DFT results

We ran r²SCAN+rVV10 on InCSO₃F₃ (P1̄) and found that its electron mass (at 10° from the normal to the bc plane) is 0.78 m_e and its electron mass (at 9° from b) is 1.9 m_e. When O on P's site in B2AsP (P-4m2) is calculated with r²SCAN with HSE06 band edges, the zero phonon line (electron capture at charge +1) is 1.28 eV, the relaxation energy (electron capture at charge +1) is 0.15 eV, the mean phonon energy (electron capture at charge +1) is 58 meV, the lower bound on the Huang Rhys factor (electron capture at charge +1) is 2.7, the classical barrier to nonradiative capture (electron capture at charge +1) is 2.07 eV and the emission peak if radiative (electron capture at charge +1) is 1.12 eV. When MoFeO₄ (Cmcm) (keeping the CuMoO₄ lattice) is calculated with DFT-HSE06, the largest spin moment on one atom is 3.650 μB. When NiBi₂GeO₆ (R3) is calculated with r²SCAN+U, the hole mass (in the ab plane) is 2.9 m_e and the hole mass (along c) is 8.9 m_e.